* orthorhombic mercury gold tin selenide (HgAu2SnSe4) (I222, No. 23): r2SCAN+rVV10 total spin moment 0.00 μB/formula unit
* PdIBr (P21): HSE06+D3 total magnetic moment per formula unit 0.00 μB
* cubic Ce3SiCl3 (Pm-3m, No. 221): r2SCAN+rVV10 total spin moment per formula unit 0.00 μB
* AlTiO3 (P1): r2SCAN+U net moment 0.00 μB/formula unit
* monoclinic sodium titanium cobalt oxide (Na3TiCo2O6) (C2/m, No. 12): PBEsol (remark: another spin order may be lower) total magnetization 1.00 μB per formula unit
* TlCaF3 (R3m): HSE06 total magnetization 0.00 μB per formula unit
* Nb2CoMo6 (C2/m): PBEsol (remark: another spin order may be lower) total magnetic moment 1.72 μB per formula unit
* β-zinc(II) oxalate: r2SCAN+rVV10 net magnetic moment 0.00 μB/formula unit
* tetragonal intermetallic UNiGa5 (P4/mmm, No. 123): r2SCAN magnetic moment 0.00 μB per formula unit
* tetragonal intermetallic CrRh12Zn3 (P4/mmm, No. 123): PBEsol (remark: other calculations of this phase find no net moment) net moment 0.74 μB/formula unit
* monoclinic calcium vanadium oxide (CaV4O7) (C2/c, No. 15): r2SCAN (remark: another spin order may be lower) total magnetization 7.99 μB per formula unit
* orthorhombic YbCePo3 (Cmcm, No. 63): r2SCAN+rVV10 net moment 0.00 μB/formula unit
* monoclinic Ga2In2AsP3 (C2, No. 5): r2SCAN total spin moment 0.00 μB per formula unit
* cubic lithium barium copper fluoride (LiBa2CuF6) (Fm-3m, No. 225): r2SCAN magnetic moment 0.00 μB/formula unit
* monoclinic Y4BBr5 (C2/m, No. 12): r2SCAN+rVV10 magnetic moment 0.00 μB/formula unit
* trigonal intermetallic Co3CuIn4 (P3m1, No. 156): AM05+SOC (remark: another spin order may be lower) total spin moment 4.73 μB per formula unit
* orthorhombic lead bromide chloride (Pnma, No. 62): r2SCAN+rVV10 magnetic moment per formula unit 0.00 μB
* MnNbTe (F-43m): r2SCAN+rVV10 magnetic moment 0.00 μB per formula unit
* orthorhombic lithium chromium titanium oxide (Imma, No. 74): PBE+U total magnetic moment 0.00 μB per formula unit
* tetragonal cerium uranium sulfide (Ce4US5) (I4/m, No. 87): r2SCAN net moment m per formula unit 0.00 Bohr magnetons
* CaNpO4 (C2/m): r2SCAN net moment m per formula unit 1.00 Bohr magnetons
* EuCu2 (Imma): r2SCAN magnetic moment per formula unit 7.12 μB
* tetragonal magnesium osmium silicide (MgOs2Si2) (I4/mmm, No. 139): r2SCAN magnetic moment 0.00 μB per formula unit
* trigonal PtBa3Po2 (P-3m1, No. 164): r2SCAN+rVV10 magnetic moment 0.00 μB/formula unit